{"compound": "MgGa₂SiAs₄", "space_group": "I4̄2m, No. 121", "system": "Al substitutional on Mg", "method": "r2SCAN with HSE06 band edges", "transition level above valence band (+1/0) [eV]": 1.54, "transition level below conduction band (+1/0) [eV]": 0.01}
{"compound": "Na3Cd2AsO6", "space_group": "C2/m", "system": "Cd on Na's site, site 2a at 0 0 0", "method": "HSE06", "remark": "further charges may be stable", "transition level above valence band (+1/0) [eV]": 2.94, "transition level below conduction band (+1/0) [eV]": 0.03}
{"compound": "La₂Zr₂O₇ (lanthanum zirconium oxide)", "space_group": "C2/m, No. 12", "system": "Mn substitutional on Zr", "method": "r2SCAN with HSE06 band edges", "transition level above valence band (+2/+1) [eV]": 0.79, "transition level below conduction band (+2/+1) [eV]": 4.85, "transition level above valence band (+1/0) [eV]": 2.59, "transition level below conduction band (+1/0) [eV]": 3.05}
{"compound": "rock-salt BaSe", "space_group": "Fm-3m", "system": "O on Se's site", "method": "HSE06", "transition level above valence band (+2/0) [eV]": 0.36, "transition level below conduction band (+2/0) [eV]": 2.45}
{"compound": "wurtzite-stannite Cu₂CdGeSe₄", "system": "Li substitutional on Cd", "method": "r2SCAN with HSE06 band edges", "transition level above valence band (0/-1) [eV]": 0.05, "transition level below conduction band (0/-1) [eV]": 0.89}
{"compound": "TiSi2O6", "space_group": "C2/c", "system": "Si vacancy", "method": "HSE06", "transition level above valence band (-1/-2) [eV]": 3.50, "transition level below conduction band (-1/-2) [eV]": 1.72, "transition level above valence band (-2/-4) [eV]": 4.51, "transition level below conduction band (-2/-4) [eV]": 0.70}
{"compound": "antiperovskite Ca₃BiN", "space_group": "Pm3̄m, No. 221", "system": "C substitutional on Bi", "method": "r2SCAN with HSE06 band edges", "transition level above valence band (0/-1) [eV]": 0.30, "transition level below conduction band (0/-1) [eV]": 0.75}
{"compound": "Zn₂SeS", "space_group": "P3m1, No. 156", "system": "missing S atom", "method": "DD-RSH-CAM", "transition level above valence band (+2/0) [eV]": 1.63, "transition level below conduction band (+2/0) [eV]": 1.65}